Zn3O(SO4)2 (P21/m), N on O's site, site 2e at 0.13 0.25 0.01, in the growth that favours it most by r²SCAN with HSE06 band edges -> E_f(q = 0, E_F = E_VBM) 4.04 eV, E_f(q = -1, E_F = E_VBM) 5.99 eV
LaPdSbO6 (#149), substitutional Mg on the La site, chemical potentials set by the host's decomposition products by r²SCAN with HSE06 band edges (remark: further charges may be stable) -> E_f(q = +1, E_F = E_VBM) 3.50 eV, E_f(q = 0, E_F = E_VBM) 3.34 eV, E_f(q = -1, E_F = E_VBM) 4.20 eV
B6O (R-3m), O vacancy, in the growth that favours it most by r²SCAN with HSE06 band edges -> E_f(q = 0, E_F = E_VBM) 0.74 eV, E_f(q = -1, E_F = E_VBM) 4.07 eV
Ag2CdSiTeSe3 (#8), substitutional Li on the Cd site, at the chemical potential limit most favorable to the defect by r²SCAN+rVV10 with HSE06 band edges (remark: further charges may be stable) -> E_f(q = -1, E_F = E_VBM) 0.67 eV